Calculated properties

We ran HSE06 + spin-orbit coupling on holes in La2BiCuS5 [Pnma] and found that its highest power factor over relaxation time (with a coefficient of at least 100 microvolt per K, 300 K) is 7.4 ×10¹⁰ W/(m K² s).
When electron carriers in B1 barium monotelluride is calculated with HSE06 + spin-orbit coupling, the highest power factor over relaxation time (300 K) is 10 ×10¹⁰ W/(m K² s), the highest power factor over relaxation time (600 K) is 28 ×10¹⁰ W/(m K² s) and the highest power factor over relaxation time (900 K) is 51 ×10¹⁰ W/(m K² s).